Computed values

When BSCCO-2212 (BSCCO-2212) (Sr2CaBi2Cu2O8) in Ccc2 is calculated with r²SCAN+rVV10, the E_hull is 18 meV per atom, the crystal binding energy relative to isolated atoms is 4.77 eV atom⁻¹, the total DOS at the Fermi energy is 0.09 per eV per atom, the bare Sommerfeld coefficient is 3.1 mJ/(mol K²), the crystal density is 6.58 g/cm^3 and the SOC-corrected formation energy is -1.909 eV atom⁻¹. In experiments on Sr2CaBi2Cu2O8 (2212, I4/mmm), the density is 6.4 g/cm³.
We ran r2SCAN on In3Rh4Ta in P4/mmm and found that its E_hull is 28 meV per atom, its crystal binding energy relative to isolated atoms is 5.12 eV atom⁻¹, its total DOS at the Fermi energy is 0.53 per eV per atom, its bare Sommerfeld coefficient is 10.08 mJ/(mol K²), its crystal density is 11.91 g/cm^3 and its SOC-corrected formation energy is -0.511 eV atom⁻¹.
We ran r2SCAN on IrMgRuZr in F-43m and found that its E_hull is 23 meV per atom, its crystal binding energy relative to isolated atoms is 5.82 eV atom⁻¹, its total DOS at the Fermi energy is 0.60 per eV per atom, its bare Sommerfeld coefficient is 5.60 mJ/(mol K²), its crystal density is 10.53 g/cm^3 and its SOC-corrected formation energy is -0.603 eV atom⁻¹.
We ran r2SCAN on CuNiSc6 in I4/mmm and found that its E_hull is 68 meV per atom, its crystal binding energy relative to isolated atoms is 4.23 eV atom⁻¹, its total DOS at the Fermi energy is 0.79 per eV per atom, its bare Sommerfeld coefficient is 14.96 mJ/(mol K²) and its crystal density is 3.91 g/cm^3.
We ran r2SCAN on LaMg10Pd2 in Fmmm and found that its E_hull is 39 meV per atom, its crystal binding energy relative to isolated atoms is 2.52 eV atom⁻¹, its total DOS at the Fermi energy is 0.49 per eV per atom, its bare Sommerfeld coefficient is 15.1 mJ/(mol K²) and its crystal density is 3.47 g/cm^3.
We ran r²SCAN+rVV10 on NiPdTaTe3 in P21/m and found that its E_hull is 0.0 meV per atom, its crystal binding energy relative to isolated atoms is 4.62 eV atom⁻¹, its total DOS at the Fermi energy is 0.37 per eV per atom, its bare Sommerfeld coefficient is 5.22 mJ/(mol K²), its crystal density is 8.47 g/cm^3 and its SOC-corrected formation energy is -0.412 eV atom⁻¹.
When Sr2Pt4GeAs3 in P-4m2 is calculated with r2SCAN, the E_hull is 82 meV per atom, the crystal binding energy relative to isolated atoms is 4.71 eV atom⁻¹, the total DOS at the Fermi energy is 0.53 per eV per atom, the bare Sommerfeld coefficient is 12.6 mJ/(mol K²), the crystal density is 10.45 g/cm^3 and the SOC-corrected formation energy is -0.809 eV atom⁻¹.
We ran r2SCAN on YNi12B6 in Cmc21 and found that its E_hull is 0.0 meV per atom, its crystal binding energy relative to isolated atoms is 5.51 eV atom⁻¹, its total DOS at the Fermi energy is 0.45 per eV per atom, its bare Sommerfeld coefficient is 19.9 mJ/(mol K²) and its crystal density is 7.56 g/cm^3.
We ran r2SCAN on CuPtSr in Imma and found that its E_hull is 52 meV per atom, its crystal binding energy relative to isolated atoms is 4.34 eV atom⁻¹, its total DOS at the Fermi energy is 0.24 per eV per atom, its bare Sommerfeld coefficient is 1.71 mJ/(mol K²), its crystal density is 10.04 g/cm^3 and its SOC-corrected formation energy is -0.529 eV atom⁻¹.
We ran r2SCAN on Hf2IrSi2 in P4/mbm and found that its E_hull is 0.0 meV per atom, its crystal binding energy relative to isolated atoms is 6.88 eV atom⁻¹, its total DOS at the Fermi energy is 0.41 per eV per atom, its bare Sommerfeld coefficient is 4.85 mJ/(mol K²), its crystal density is 12.45 g/cm^3 and its SOC-corrected formation energy is -1.037 eV atom⁻¹.
We ran r2SCAN on Rh3Sc2Zn in P-3m1 and found that its E_hull is 0.0 meV per atom, its crystal binding energy relative to isolated atoms is 5.24 eV atom⁻¹, its total DOS at the Fermi energy is 0.23 per eV per atom, its bare Sommerfeld coefficient is 3.30 mJ/(mol K²) and its crystal density is 8.40 g/cm^3.
We ran r2SCAN on NbNi3Si2 in C2/m and found that its E_hull is 86 meV per atom, its crystal binding energy relative to isolated atoms is 5.51 eV atom⁻¹, its total DOS at the Fermi energy is 0.66 per eV per atom, its bare Sommerfeld coefficient is 9.36 mJ/(mol K²) and its crystal density is 7.26 g/cm^3.
When BaCr2S3 in Cmcm is calculated with r2SCAN, the E_hull is 153 meV per atom, the crystal binding energy relative to isolated atoms is 4.25 eV atom⁻¹, the total DOS at the Fermi energy is 0.21 per eV per atom, the bare Sommerfeld coefficient is 3.00 mJ/(mol K²) and the crystal density is 4.12 g/cm^3.
We ran r2SCAN on CoGaNbRu in F-43m and found that its E_hull is 67 meV per atom, its crystal binding energy relative to isolated atoms is 5.47 eV atom⁻¹, its total DOS at the Fermi energy is 0.36 per eV per atom, its bare Sommerfeld coefficient is 3.36 mJ/(mol K²) and its crystal density is 9.56 g/cm^3.
We ran r2SCAN on In2Sr8Zn in C2/m and found that its E_hull is 18 meV per atom, its crystal binding energy relative to isolated atoms is 2.14 eV atom⁻¹, its total DOS at the Fermi energy is 0.52 per eV per atom, its bare Sommerfeld coefficient is 13.4 mJ/(mol K²) and its crystal density is 3.69 g/cm^3.
We ran r2SCAN on As3Fe4Ge in Pm and found that its E_hull is 59 meV per atom, its crystal binding energy relative to isolated atoms is 3.94 eV atom⁻¹, its total DOS at the Fermi energy is 0.49 per eV per atom, its bare Sommerfeld coefficient is 9.20 mJ/(mol K²) and its crystal density is 7.74 g/cm^3.